Computed values

| Formula | Space group | Theory | Result |
|---|---|---|---|
| Cd₄Mg₂STe₅ | P3m1 | DFT-PBEsol | unit cell volume (12 atoms) 384.8 Å³; volume per atom 32.07 Å³ |
| I₄NbZn | C2/m | rVV10 | conventional cell volume (Z = 2) 393.4 Å³ |
| ordered Ge₀.₅Sn₀.₅S₀.₅Se₀.₅ | R3m | optB88-vdW | volume of the unit cell (hexagonal axes, 12 atoms) 307.3 Å³; volume per atom 25.61 Å³ |
| chalcopyrite-type zinc silicon diphosphide | - | r2SCAN+SOC | cell volume (Z = 4) 302.6 Å³; volume per atom 18.91 Å³ |